Crystal  Space group  Theory  Result
Al3CuCo2  No. 65  PBEsol  volume of the conventional unit cell 141.3 Å³; number of formula units Z 2
Ca11Fe2N10  Cm  r2SCAN  volume of the conventional unit cell 802.7 Å³; number of atoms in the cell 46
VCu3SeS3  No. 160  r2SCAN  volume of the conventional unit cell (hexagonal axes, Z = 3) 479.3 Å³
rock-salt MgSe  Fm-3m  PBEsol  volume of the conventional unit cell 165.0 Å³; number of atoms in the cell 8; volume per atom 20.63 Å³
SbNi2GaO6  No. 146  MACE-MPA-0 (machine-learned potential)  volume of the conventional unit cell (hexagonal axes) 320.2 Å³; number of atoms in the cell 30
SiAs  Amm2  r2SCAN  volume of the conventional unit cell 621.1 Å³; number of formula units Z 12
Al2Pt9Ti  No. 123  r2SCAN  volume of the conventional unit cell 177.8 Å³; number of atoms in the cell 12
OsTa3  No. 223  PBEsol  volume of the conventional unit cell (8 atoms) 133.8 Å³; volume per atom 16.72 Å³